DFT results

compound	space group	method	remark	extinction coefficient at 589 nm
Pb2MgS2Se	No. 139	r²SCAN	doubtful: two programs disagree under PBEsol	0.267